hybrid DFT (HSE06) gives Nb7Ir (R-3m) (remark: doubtful: it includes the strain energy of another functional's geometry) a heat of formation of -0.3 eV atom⁻¹.

DFT (r2SCAN) predicts that Sc<sub>2</sub>AuS (Cmcm) has a width of the hyperbolic region of 0.00 eV and an interband ε<sub>2</sub> averaged over 800–2500 nm of 27.

DFT (r2SCAN) predicts that BaSrPb2O6 (Pmc21) has a volume per atom of 15 Å³ per atom.

r²SCAN+rVV10 predicts that AgInTeS (Cc) (at 300 K) has a phonon frequency below which 50% of the heat is carried for a grain size of 100 nm of 26 1/cm and a phonon frequency below which 90% of the heat is carried for a grain size of 100 nm of 80 1/cm.